First-principles data

Rb2SnO2 [P212121] by r2SCAN (remark: signs depend on the cell's orientation) => d14 -6.2 pC/N, d25 -9.3 pC/N, d36 -2.9 pC/N
Ca3Ga3SbSi2O14 [P321] by r2SCAN => root-mean-square displacement of Ca along one axis at 298 K 0.125 Å, root-mean-square displacement of Ga along one axis at 298 K 0.080 Å, root-mean-square displacement of Sb along one axis at 298 K 0.069 Å, root-mean-square displacement of Si along one axis at 298 K 0.080 Å, root-mean-square displacement of O along one axis at 298 K 0.108 Å
CoRh3Pt12 intermetallic [P4/mmm] by r2SCAN => total magnetic moment per atom 0.55 μ_B/atom
ZrBr2 (zirconium bromide) [P63/mmc], temperature: 300 by derived from AMSET without the carriers' screening of phonons (r²SCAN's bands fitted to HSE06's, with spin-orbit coupling), and from the phonons' Boltzmann equation (r²SCAN+D4) => dimensionless figure of merit at 600 K, optimised over electron concentration, with the phonon thermal conductivity scaled from 300 K 0.4
MgInAlSe4 (magnesium indium aluminum selenide) [I-4] by r2SCAN => lattice constant a 5.929 Å, unit cell dimension c 10.94 Å, calculated density 4.160 g cm⁻³, mean nearest-neighbour distance 2.453 Å, shortest In–neighbor distance in the first coordination shell 2.602 Å, maximum first-shell In–neighbour separation r_max 2.602 Å
CdZn2O3 (cadmium zinc oxide) [I4/mmm], (110) face, film 9.0 angstroms in thickness by PBEsol => surface electron affinity (EA) 4.68 eV
Na3CePa2Te6 (sodium cerium protactinium telluride) [C2/m] by r²SCAN+rVV10 => ⟨V_Bader⟩(Na) 10.0 Å^3, ⟨V_Bader⟩(Ce) 23.1 Å^3, ⟨V_Bader⟩(Pa) 24.5 Å^3, ⟨V_Bader⟩(Te) 47.5 Å^3
Cu6PbWSe8 [F-43m] by PBEsol => cell volume per atom 22.5 A^3/atom
LaRh6Ge3Sb [P-6m2] by r2SCAN => formation energy -0.73 eV atom⁻¹
Pd6InGa [P4/mmm] by r2SCAN => bulk modulus K 168 GPa
Y8Se3S4 [C2/m] by r2SCAN => elastic stiffness C11 192 GPa, elastic stiffness C12 29.4 GPa, elastic stiffness C13 28.8 GPa, elastic stiffness C22 186 GPa, elastic stiffness C23 29.0 GPa, elastic stiffness C33 191 GPa
Sc5AgS8 [F-43m] by SevenNet-l3i5 (machine-learned potential) => bulk modulus K 71 GPa
U4Os7Ge6 [Im-3m] by r2SCAN => germanium electric field gradient (EFG) asymmetry parameter 0.00
Ag5ZnGa6 intermetallic [C2/m] by r2SCAN => hyperbolic window width 0.00 eV, absorptive part ε_2 of the interband dielectric function averaged from 800 to 2500 nm 44
Cu2PtSn intermetallic [Pmmn] by r2SCAN => optical dielectric constant (real part, 633 nm) -5.4, ε_2 at 633 nm 12
Rb2LaCeS4 (rubidium lanthanum cerium sulfide) [P2/m] by r²SCAN+rVV10 => site-projected magnetic moment of Ce 1.00 μ_B
Hf2FeRh intermetallic [P4/mmm] by r2SCAN => unscreened Drude plasma frequency ħω_p 4.80 eV, minimum Drude plasma frequency over polarization directions 4.47 eV, lowest bulk plasmon energy 13.08 eV, total solar absorptance of an opaque surface 45 %, T_vis of a 10 nm film 29 %, hyperbolic window width 0.00 eV
BeTiSe3 [Cmcm] by r²SCAN+rVV10 => calculated density 4.48 g cm⁻³, cohesive energy per atom 4.43 eV atom⁻¹
HgPt4Te3 [Cm] by r2SCAN => signed distance to the hull of all other phases (positive above) 62 meV/atom, total DOS at the Fermi energy 0.40 per eV per atom
TlMgSbBr6 [P312] by r2SCAN => cell volume per atom 35.1 A^3/atom
Sr6Y2Al4O15 (strontium yttrium aluminum oxide) [C2], H_i by r²SCAN with HSE06 band edges => charge-state transition level (1−/1+) referenced to the VBM 3.80 eV, charge-state transition level (1−/1+) under the CBM 1.93 eV
NiTiO3 (nickel titanium oxide) [P1] by r²SCAN+U => elastic stiffness C44 90.1 GPa, elastic stiffness C55 84.0 GPa, elastic stiffness C66 94.1 GPa, elastic stiffness C14 -1.1 GPa, elastic stiffness C15 -4.5 GPa, elastic stiffness C16 -10.1 GPa
Ge8Bi2AsP3 [Pm] by PBEsol => formation energy 0.11 eV atom⁻¹
Ca2TlGaN2 (calcium thallium gallium nitride) [P4mm] by SevenNet-0 (machine-learned potential) (remark: without LO-TO splitting) => highest phonon wavenumber at q = 0 (without LO–TO splitting) 566 cm⁻¹